crystal; symmetry; case; method; remark; result
rhombohedral lanthanum orthoferrite; #167; under biaxial strain of +2.4% in the (0001) plane; r²SCAN; doubtful: the average over energy may be far from the value at the Fermi level itself, and can even change the other way; "near-Fermi-level density of states (DOS, window half-width ≈ 0.2 eV) 0.103 states/eV per atom; spin polarisation of the electronic states near the Fermi level -6.40 %"
NpYLi2Te4; #10; -; r2SCAN+rVV10; -; "conduction-band effective mass along b 0.31 m_e; electron effective mass at 10° from the normal to the ab plane 0.46 m_e; effective electron mass at 10° to the a direction 0.59 m_e"
TiSi2C3; Pmm2; -; PET-MAD-S 1.6 (machine-learned potential); -; "frequency of the lowest Γ-point optical mode (negative values denote imaginary frequencies) 149.2 cm⁻¹; orientation-averaged phonon thermal conductivity at 300 K 126.9 W/(m K); orientation-averaged phonon thermal conductivity at 300 K for isotopically pure material 142.0 W/(m K)"
Mn6O7F5; #1; -; r2SCAN+U; -; "electron effective mass at 10° from [1−10] 1.1 m_e; electron effective mass at 11° from the normal to the ab plane 3.9 m_e; electron effective mass at 9° from [110] 15 m_e"
Al2GaInN3P; #6; -; PBEsol; -; volume 13.8 Å^3/atom
Th2GeN2; #139; -; r²SCAN; -; volume 21.5 Å^3/atom
Na5PS4F2; #38; -; r²SCAN; -; "EFG V_zz (P) 0.71 ×10²¹ V/m²; quadrupole asymmetry parameter for phosphorus 0.25; EFG V_zz (F) 1.13 ×10²¹ V/m²; quadrupole asymmetry parameter for fluorine 0.61"
RuTiSr2O6; #123; -; r²SCAN; -; "interband part of Im ε(ω) at a photon energy of 3 eV 3.3; interband part of Im ε(ω) at a photon energy of 5 eV 6.8"